Q: What does r2SCAN+rVV10 give for SnAg2Te2S in Cmc21?
A: The Ag RMS displacement per axis at 298 K is 0.207 angstrom, the Sn RMS displacement per axis at 298 K is 0.129 angstrom, the Te RMS displacement per axis at 298 K is 0.157 angstrom and the S RMS displacement per axis at 298 K is 0.140 angstrom.

Q: What does r2SCAN+U give for TiCrAsO6 in P-31c?
A: The Cr RMS displacement per axis at 298 K is 0.054 angstrom, the Ti RMS displacement per axis at 298 K is 0.063 angstrom, the As RMS displacement per axis at 298 K is 0.053 angstrom and the O RMS displacement per axis at 298 K is 0.064 angstrom.

Q: What does r2SCAN+U give for Cu2AlCrO4 in P-3m1?
A: The Cu RMS displacement per axis at 298 K is 0.092 angstrom, the Al RMS displacement per axis at 298 K is 0.060 angstrom, the Cr RMS displacement per axis at 298 K is 0.057 angstrom and the O RMS displacement per axis at 298 K is 0.065 angstrom.

Q: What does r²SCAN give for Sc2ZnSe4 spinel?
A: The Zn RMS displacement per axis at 298 K is 0.105 angstrom, the Sc RMS displacement per axis at 298 K is 0.097 angstrom and the Se RMS displacement per axis at 298 K is 0.092 angstrom.